Computed values

At the PET-MAD-S 1.6 (machine-learned potential) level, B2 ruthenium monosilicide shows a unit-cell volume (2 atoms) of 24.75 Å³.
At the optB86b-vdW level, Ba2Ac2O4IBr (Amm2, no. 38) shows a unit-cell volume of 514.1 Å³ and a number of atoms in the cell of 20.
At the B3LYP level, L12 scandium trialuminide (Pm-3m, no. 221) shows a unit-cell volume (4 atoms) of 69.84 Å³.
According to PBEsol, GePb11 (P31m, no. 157) has a unit-cell volume (12 atoms) of 471.8 Å³ and a volume per atom of 39.32 Å³.
At the r2SCAN+rVV10 level, BaLaCrS4 (I4mm, no. 107) shows a unit-cell volume of 323.1 Å³, a number of atoms in the cell of 14 and a volume per atom of 23.08 Å³.
At the RPBE level, SC16 GaAs (Pa-3) shows a unit-cell volume of 372.6 Å³ and a number of formula units Z of 8.
At the vdW-DF-C09 level, Ni3Zn3Al (R-3m) shows a unit-cell volume (hexagonal axes) of 266.0 Å³, a number of formula units Z of 3 and a volume per atom of 12.66 Å³.
According to PET-OMAD-S (machine-learned potential), TiTa4W5 (P4/mmm, no. 123) has a unit-cell volume (Z = 1) of 163.3 Å³ and a volume per atom of 16.33 Å³.
According to MACE-MPA-0 (machine-learned potential), RbCd4Bi3 (P4/mmm) has a unit-cell volume (8 atoms) of 270.8 Å³.
At the r2SCAN+rVV10 level, BaPbTeSe (P4/mmm, no. 123) shows a unit-cell volume of 142.6 Å³ and a number of formula units Z of 1.
At the PBE level, RbLaO2 (R-3m, no. 166) shows a unit-cell volume (hexagonal axes) of 241.9 Å³, a number of atoms in the cell of 12 and a volume per atom of 20.16 Å³.
According to HSE06, ZrCuInAl (Pmmm) has a unit-cell volume (Z = 1) of 71.78 Å³ and a volume per atom of 17.94 Å³.